With r2SCAN+rVV10, we obtain for Yb4As3 (I-43d) an electric field gradient (EFG) Vzz at arsenic nuclei of 5.84 ×10²¹ V/m², an As-site field-gradient asymmetry parameter of 0.00, a size of the As NMR quadrupolar coupling CQ of 43.9 MHz and a highest As NQR frequency of 22.0 MHz. With r²SCAN, we obtain for a substitutionally disordered alloy of Ga0.246Al0.754P (No. 216) a heat of formation of -0.7 eV atom⁻¹. With r²SCAN, we obtain for O3 S1 Zn4 (No. 121) a heat of formation of -1.4 eV atom⁻¹. Calculations on S1 Sn6 Te5 (No. 164) (P = 2 GPa) with PET-OMat-S (machine-learned potential) yield a lowest Γ-point phonon frequency excluding acoustic modes (imaginary reported as negative) of 18.19 1/cm. Calculations on La4 Ni3 Pt1 (No. 25) with r²SCAN yield a rigidity modulus of 15 GPa and an E-modulus of 41 GPa. With r2SCAN with HSE06 band edges, we obtain for O on Sb's site in YPtSb (F-43m) (in the growth that favours it most) an E_form at the VBM (q = +1) of 4.49 eV, an E_form at the VBM (q = 0) of 4.09 eV, an E_form at the VBM (q = -1) of 4.32 eV, an E_form at the VBM (q = -2) of 5.17 eV and an E_form at the VBM (q = -3) of 6.27 eV. Calculations on a C-for-P substitution (C_{P}) in Ba2 Ga2 Mg1 P4 (No. 12) (atomic position 4i: 0.21, 0, 0.18) with r2SCAN with HSE06 band edges yield a (+1/-1) level relative to the valence band maximum of 0.53 eV and a (+1/-1) level's depth below the conduction band minimum of 0.38 eV. Calculations on Fe1 Ni1 Rh1 V1 (No. 47) with r²SCAN yield a V 3d electron count per atom (filled states) of 3.9, a barycentre of the filled part of the V 3d band referenced to the Fermi energy of -2.45 eV, a Fe 3d electron count per atom (filled states) of 6.6, a barycentre of the filled part of the Fe 3d band referenced to the Fermi energy of -3.22 eV, a Ni 3d electron count per atom (filled states) of 8.8 and a barycentre of the filled part of the Ni 3d band referenced to the Fermi energy of -2.19 eV. With r2SCAN+U+rVV10, we obtain for Cl3 Cu1 I1 Rb2 (No. 41) a closest Cu–Cl contact distance of 2.26 angstrom, a closest Cu–I contact distance of 2.75 angstrom and a closest Rb–Cl contact distance of 3.29 angstrom. With r2SCAN+rVV10, we obtain for a substitutionally disordered alloy of V0.25Ge0.75S (No. 62) (remark: The cell didn't keep the structure that is given, since its atoms moved up to 1.7 Å from their sites and it was strained by 5%, so its values are those of a distorted form) an average Ge–S bond length of 2.60 angstrom and an average V–S bond length of 2.55 angstrom. With r²SCAN, we obtain for Hf1 La1 Pd6 (No. 123) an elastic constant C11 of 224 GPa, an elastic constant C12 of 107 GPa, an elastic constant C13 of 111 GPa, an elastic constant C33 of 217 GPa, an elastic constant C44 of 67.3 GPa and an elastic constant C66 of 74.5 GPa. Calculations on Gd1 Ge1 Sc1 (No. 139) with r²SCAN yield a heat of formation of -0.8 eV atom⁻¹.